Simulation summary

ScPt₂Au (space group I4̄m2) / r2SCAN meta-GGA / cell volume per atom: 16 A^3/atom
Ac₂NI₂Cl (space group Ibam), temperature: 300 K / r²SCAN+rVV10 / median speed of heat-carrying phonons along the lowest-κ direction: 1.0 km/s / median relaxation time τ of the heat carriers in the most thermally resistive direction: 11 ps
C₂₄H₃₄O₆ (space group C2) / r²SCAN+rVV10 / calculated lowest direct bandgap: 4.04 eV
monoclinic aluminum niobate, neutral V_O center, Wyckoff position 4i (0.37, 0, 0.81), O-rich limit / r2SCAN meta-GGA / energy of formation with atoms fixed at their unrelaxed positions: 6.49 eV / total moment difference (final − initial): 0.0 Bohr magnetons